r2SCAN gives TiNbAu in P4/nmm a unit cell volume (Z = 2) of 103.4 Å³.
PBEsol gives CuO in P42/mmc a cell volume V (4 atoms) of 43.27 Å³.
r2SCAN predicts that Sr3PdPt8 in R-3m has a unit cell volume (hexagonal axes, 36 atoms) of 694.8 Å³.
r²SCAN+rVV10 gives Sc8HfN6 in R-3 a unit-cell volume (hexagonal axes, 45 atoms) of 630.5 Å³.
HSE06 gives KAlSb in C2/m a unit cell volume of 396.6 Å³ and a number of atoms in the cell of 12.
LAK gives Ca3SO6 in R-3 a unit cell volume (hexagonal axes, Z = 3) of 341.9 Å³ and a volume per atom of 11.40 Å³.
AM05 gives ZnCd3Se2Te2 in P3m1 a cell volume of 242.7 Å³ and a number of atoms in the cell of 8.
BEEF-vdW gives ScPtIn in P-62m a unit cell volume (Z = 3) of 180.4 Å³.